According to HSE06 with spin–orbit coupling, p-type carriers in Cd$_3$Te$_2$Se [Cc] has a highest power factor over relaxation time (300 K) of 6.0 ×10¹⁰ W/(m K² s), a highest power factor over relaxation time (600 K) of 17 ×10¹⁰ W/(m K² s) and a highest power factor over relaxation time (900 K) of 30 ×10¹⁰ W/(m K² s).